Computed values

In2 O5 P1 [P-1, triclinic], 600 K | DFT (r2SCAN) | single-grain lattice thermal conductivity κl (a axis, 100 nm grain) 1.8 W/(m K) | lattice thermal conductivity along the b axis within a single 100 nm grain 2.0 W/(m K) | κL along c in a single 100 nm grain 1.4 W/(m K)
La4 N2 S3 [C2/m, monoclinic], 600 K | r2SCAN+rVV10 | single-grain lattice thermal conductivity κl (a axis, 100 nm grain) 1.6 W/(m K) | lattice thermal conductivity along the b axis within a single 100 nm grain 3.3 W/(m K) | κL along c in a single 100 nm grain 2.0 W/(m K)
NaAl(CO3)(OH)2 (dihydroxyaluminum sodium carbonate) [Imma, orthorhombic], 300 K | DFT (r2SCAN) | single-grain lattice thermal conductivity κl (a axis, 100 nm grain) 5.9 W/(m K) | lattice thermal conductivity along the b axis within a single 100 nm grain 1.9 W/(m K) | κL along c in a single 100 nm grain 1.6 W/(m K)
B1 Ba1 Cu1 Nd1 O5 [P4bm, tetragonal], 300 K | DFT (r2SCAN) | single-grain lattice thermal conductivity κl (a axis, 100 nm grain) 3.2 W/(m K) | lattice thermal conductivity along the b axis within a single 100 nm grain 3.2 W/(m K) | κL along c in a single 100 nm grain 1.3 W/(m K)
Ca3Bi2 (calcium bismuthide) [P-3m1, trigonal], 600 K | r2SCAN+rVV10 | single-grain lattice thermal conductivity κl (a axis, 100 nm grain) 0.70 W/(m K) | lattice thermal conductivity along the b axis within a single 100 nm grain 0.70 W/(m K) | κL along c in a single 100 nm grain 0.89 W/(m K)
Al2 Ca1 P2 [P63/mmc, hexagonal], 600 K | DFT (r2SCAN) | single-grain lattice thermal conductivity κl (a axis, 100 nm grain) 6.5 W/(m K) | lattice thermal conductivity along the b axis within a single 100 nm grain 6.5 W/(m K) | κL along c in a single 100 nm grain 4.2 W/(m K)
Fe1 Mg2 O6 Pt1 [R3, rhombohedral], 600 K | r2SCAN+U | single-grain lattice thermal conductivity κl (a axis, 100 nm grain) 3.3 W/(m K) | lattice thermal conductivity along the b axis within a single 100 nm grain 3.3 W/(m K) | κL along c in a single 100 nm grain 2.8 W/(m K)
CdBeO2 [Pna21], at 300 K | DFT (r2SCAN) | single-grain lattice thermal conductivity κl (a axis, 100 nm grain) 4.1 W/(m K) | lattice thermal conductivity along the b axis within a single 100 nm grain 5.2 W/(m K) | κL along c in a single 100 nm grain 5.0 W/(m K)
Sr2Ca2As2O [I4/mmm], at 300 K | r2SCAN+rVV10 | single-grain lattice thermal conductivity κl (a axis, 100 nm grain) 3.4 W/(m K) | lattice thermal conductivity along the b axis within a single 100 nm grain 3.4 W/(m K) | κL along c in a single 100 nm grain 2.1 W/(m K)
Cr2 O8 Sn1 Te1 [Cmmm, orthorhombic], 600 K | r2SCAN+U | single-grain lattice thermal conductivity κl (a axis, 100 nm grain) 9.2 W/(m K) | lattice thermal conductivity along the b axis within a single 100 nm grain 7.6 W/(m K) | κL along c in a single 100 nm grain 13 W/(m K)
La4 O12 Zr3 [P-1, triclinic], 300 K | DFT (r2SCAN) | single-grain lattice thermal conductivity κl (a axis, 100 nm grain) 3.0 W/(m K) | lattice thermal conductivity along the b axis within a single 100 nm grain 3.3 W/(m K) | κL along c in a single 100 nm grain 2.8 W/(m K)
Cu2O3 (copper(III) oxide) [Fdd2, orthorhombic], 600 K | DFT (r2SCAN) | single-grain lattice thermal conductivity κl (a axis, 100 nm grain) 11 W/(m K) | lattice thermal conductivity along the b axis within a single 100 nm grain 8.0 W/(m K) | κL along c in a single 100 nm grain 4.8 W/(m K)
Be1 N4 Si2 Zn1 [I-4, tetragonal], 600 K | DFT (r2SCAN) | single-grain lattice thermal conductivity κl (a axis, 100 nm grain) 12 W/(m K) | lattice thermal conductivity along the b axis within a single 100 nm grain 12 W/(m K) | κL along c in a single 100 nm grain 13 W/(m K)
Fe3B7O13Cl [R3c], at 300 K | r2SCAN+U | single-grain lattice thermal conductivity κl (a axis, 100 nm grain) 4.9 W/(m K) | lattice thermal conductivity along the b axis within a single 100 nm grain 4.9 W/(m K) | κL along c in a single 100 nm grain 5.4 W/(m K)
Bi2NiGaO6 [R3], at 600 K | r2SCAN+U | single-grain lattice thermal conductivity κl (a axis, 100 nm grain) 2.0 W/(m K) | lattice thermal conductivity along the b axis within a single 100 nm grain 2.0 W/(m K) | κL along c in a single 100 nm grain 1.8 W/(m K)
Cr1 Cu2 In1 O4 [P-3m1, trigonal], 600 K | r2SCAN+U | single-grain lattice thermal conductivity κl (a axis, 100 nm grain) 7.5 W/(m K) | lattice thermal conductivity along the b axis within a single 100 nm grain 7.5 W/(m K) | κL along c in a single 100 nm grain 9.0 W/(m K)
Ag2 P2 Th1 [P-3m1, trigonal], 300 K | DFT (r2SCAN) | single-grain lattice thermal conductivity κl (a axis, 100 nm grain) 2.3 W/(m K) | lattice thermal conductivity along the b axis within a single 100 nm grain 2.3 W/(m K) | κL along c in a single 100 nm grain 1.7 W/(m K)
Al1 B2 Li3 O6 [P-1, triclinic], 600 K | DFT (r2SCAN) | single-grain lattice thermal conductivity κl (a axis, 100 nm grain) 3.4 W/(m K) | lattice thermal conductivity along the b axis within a single 100 nm grain 1.9 W/(m K) | κL along c in a single 100 nm grain 2.2 W/(m K)
Ca5MnO6 [C2/m], at 300 K | r2SCAN+U | single-grain lattice thermal conductivity κl (a axis, 100 nm grain) 3.4 W/(m K) | lattice thermal conductivity along the b axis within a single 100 nm grain 5.0 W/(m K) | κL along c in a single 100 nm grain 3.9 W/(m K)
Pb2SnO4 [P42/mbc], at 300 K | DFT (r2SCAN) | single-grain lattice thermal conductivity κl (a axis, 100 nm grain) 1.5 W/(m K) | lattice thermal conductivity along the b axis within a single 100 nm grain 1.5 W/(m K) | κL along c in a single 100 nm grain 3.4 W/(m K)
SrGaAlS4 [P4/nbm], at 600 K | DFT (r2SCAN) | single-grain lattice thermal conductivity κl (a axis, 100 nm grain) 0.94 W/(m K) | lattice thermal conductivity along the b axis within a single 100 nm grain 0.94 W/(m K) | κL along c in a single 100 nm grain 3.0 W/(m K)
Na1 O6 Sc1 Si2 [C2/c, monoclinic], 600 K | DFT (r2SCAN) | single-grain lattice thermal conductivity κl (a axis, 100 nm grain) 2.1 W/(m K) | lattice thermal conductivity along the b axis within a single 100 nm grain 2.0 W/(m K) | κL along c in a single 100 nm grain 3.8 W/(m K)
Ca2 Cu1 Mg2 P3 [P63/mmc, hexagonal], 300 K | DFT (r2SCAN) | single-grain lattice thermal conductivity κl (a axis, 100 nm grain) 4.6 W/(m K) | lattice thermal conductivity along the b axis within a single 100 nm grain 4.6 W/(m K) | κL along c in a single 100 nm grain 2.4 W/(m K)
Bi1 In2 O6 Sc1 [R3, rhombohedral], 300 K | DFT (r2SCAN) | single-grain lattice thermal conductivity κl (a axis, 100 nm grain) 2.7 W/(m K) | lattice thermal conductivity along the b axis within a single 100 nm grain 2.7 W/(m K) | κL along c in a single 100 nm grain 2.5 W/(m K)
CuBe2GaS4 [I-42m], at 600 K | DFT (r2SCAN) | single-grain lattice thermal conductivity κl (a axis, 100 nm grain) 5.6 W/(m K) | lattice thermal conductivity along the b axis within a single 100 nm grain 5.6 W/(m K) | κL along c in a single 100 nm grain 3.4 W/(m K)
Cd1 Ce2 O2 Se2 [P42/nmc, tetragonal], 300 K | DFT (r2SCAN) | single-grain lattice thermal conductivity κl (a axis, 100 nm grain) 4.3 W/(m K) | lattice thermal conductivity along the b axis within a single 100 nm grain 4.3 W/(m K) | κL along c in a single 100 nm grain 0.76 W/(m K)
CaAl2S4 [Pnma], at 600 K | DFT (r2SCAN) | single-grain lattice thermal conductivity κl (a axis, 100 nm grain) 1.4 W/(m K) | lattice thermal conductivity along the b axis within a single 100 nm grain 1.8 W/(m K) | κL along c in a single 100 nm grain 2.0 W/(m K)
Ca2InRuO6 [P21/c], at 300 K | DFT (r2SCAN) | single-grain lattice thermal conductivity κl (a axis, 100 nm grain) 3.4 W/(m K) | lattice thermal conductivity along the b axis within a single 100 nm grain 3.5 W/(m K) | κL along c in a single 100 nm grain 3.4 W/(m K)
Ba1 O6 Sr5 [C2/m, monoclinic], 300 K | DFT (r2SCAN) | single-grain lattice thermal conductivity κl (a axis, 100 nm grain) 3.0 W/(m K) | lattice thermal conductivity along the b axis within a single 100 nm grain 2.7 W/(m K) | κL along c in a single 100 nm grain 3.0 W/(m K)
Li2CaHfF8 [I-4], at 600 K | DFT (r2SCAN) | single-grain lattice thermal conductivity κl (a axis, 100 nm grain) 1.9 W/(m K) | lattice thermal conductivity along the b axis within a single 100 nm grain 1.9 W/(m K) | κL along c in a single 100 nm grain 1.9 W/(m K)
Ba1 Mn1 S6 Si2 [C2/c, monoclinic], 600 K | DFT (r2SCAN) | single-grain lattice thermal conductivity κl (a axis, 100 nm grain) 0.68 W/(m K) | lattice thermal conductivity along the b axis within a single 100 nm grain 0.58 W/(m K) | κL along c in a single 100 nm grain 1.0 W/(m K)
Al2 Mg1 Se4 [R-3m, rhombohedral], 600 K | r2SCAN+rVV10 | single-grain lattice thermal conductivity κl (a axis, 100 nm grain) 5.4 W/(m K) | lattice thermal conductivity along the b axis within a single 100 nm grain 5.4 W/(m K) | κL along c in a single 100 nm grain 0.56 W/(m K)